Calculated properties

r2SCAN shifted to the HSE06 gap gives ZnBe₃O₄ (I-42m, no. 121) a n(0) of 1.75, a clamped-ion dielectric permittivity ε(∞) of 3.06, an index of refraction at 589 nm of 1.76, a Δn(λ → ∞) of 0.003, a Δn at 589 nm of 0.004 and a ν_d of 73.